compound  space group  functional  remark  result
intermetallic NaLi2YBi2  #164  DFT (r2SCAN)  -  volume per atom 24.2 A^3/atom
RbTlSiS3  #12  r²SCAN+rVV10  -  E_form -1.01 eV per atom
amorphous Hf18.5La17.8O63.7  -  r²SCAN+rVV10  a learned potential made the glass  Cahill–Pohl κ_min at 300 K 0.77 W/(m·K); Cahill–Pohl κ_min(T → ∞) 0.84 W/(m·K); vL 4.48 km s⁻¹; transverse speed of sound 2.26 km s⁻¹
zinc beryllium telluride (ZnBeTe2)  #8  r²SCAN+rVV10 and r²SCAN  signs depend on the cell's orientation  piezoelectric strain coefficient d11 1.0 pC/N; piezoelectric strain coefficient d12 -0.5 pC/N; piezoelectric strain coefficient d13 0.2 pC/N; piezoelectric strain coefficient d15 2.6 pC/N; piezoelectric strain coefficient d24 -0.1 pC/N; piezoelectric strain coefficient d26 -1.6 pC/N